Calculated properties

Task: estimate the phonons alone in r2SCAN, at 300 K result for hcp Ag [P63/mmc].
Answer: mean free path of electrons at 300 K 45.1 nm and phonon-limited resistivity at 300 K in r2SCAN, with any correction for spin-orbit coupling 1.95 μΩ cm

Q: What does phonons alone in PBEsol, at 300 K give for magnesium zirconium hydride (MgZr2H6) [P-3m1]?
A: The mean free path of electrons at 300 K is 11.2 nm.